{"formula": "intermetallic MoCo₃Al₂", "sg": "No. 123", "xc": "r2SCAN meta-GGA", "11 component of the elastic stiffness tensor in Voigt notation [GPa]": 300, "12 component of the elastic stiffness tensor in Voigt notation [GPa]": 61.1, "13 component of the elastic stiffness tensor in Voigt notation [GPa]": 134, "33 component of the elastic stiffness tensor in Voigt notation [GPa]": 289, "44 component of the elastic stiffness tensor in Voigt notation [GPa]": 169, "66 component of the elastic stiffness tensor in Voigt notation [GPa]": 132}
{"formula": "Y₇Cu₂Te₂ (yttrium copper telluride)", "sg": "No. 44", "xc": "r2SCAN+rVV10", "average volume per atom [Å³ per atom]": 27}
{"formula": "Sr4Zn3Sb8", "sg": "I-42m", "xc": "r2SCAN+rVV10", "bare intraband plasma frequency ħω_p [eV]": 4.28, "smallest principal Drude plasma energy ħω_p [eV]": 0.94, "lowest-energy plasmon [eV]": 2.12, "transparency window width above the plasmon energy [eV]": 0.00, "percentage of solar radiation absorbed by an opaque slab [%]": 48, "visible light transmittance of a 10 nm film [%]": 67}
{"formula": "La₂ZnPdO₆ (lanthanum zinc palladium oxide)", "sg": "No. 14", "case": "La antisite on the Zn site (LaZn)", "xc": "HSE06 hybrid DFT", "remark": "further charges may be stable", "(0/+1) level relative to the valence band maximum [eV]": 2.50, "(0/+1) level's depth below the conduction band minimum [eV]": 0.44}
{"formula": "AlSb(110)/SrO(100) interface", "xc": "r2SCAN+rVV10 with HSE06 band edges", "ΔEv (AlSb relative to SrO) [eV]": 2.90, "ΔEc (AlSb relative to SrO) [eV]": -0.323}
{"formula": "fluoborite (Mg₃(BO₃)F₃)", "case": "F antisite on the O site (FO)", "xc": "HSE06 hybrid DFT", "(−1/+1) level relative to the valence band maximum [eV]": 5.28, "(−1/+1) level's depth below the conduction band minimum [eV]": 2.31}
{"formula": "Cu2WO5", "sg": "C2/m", "xc": "r2SCAN meta-GGA", "computed minimum direct band gap [eV]": 1.16, "computed band gap including spin-orbit coupling [eV]": 1.07}
{"formula": "MgZr12Al3", "sg": "P4/mmm", "xc": "r2SCAN meta-GGA", "K0 [GPa]": 97}